DFT results

With r2SCAN+rVV10, we obtain for 4H-SnSe2 a density of 5.82 g/cm³, an energy above competing phases of -67 meV/atom and a cohesive energy of 3.40 eV/atom. Experiment gives SnSe2 (P-3m1) a cohesive energy of 3.03 eV per atom (heats of formation). Experiment gives SnSe2 (trigonal, P-3m1) a density of 6.01 g/cm³. Calculations on HgNaKTe2 [P3m1, #156] with r2SCAN meta-GGA yield a density of 4.99 g/cm³, an energy above competing phases of 16 meV/atom and a cohesive energy of 2.21 eV/atom.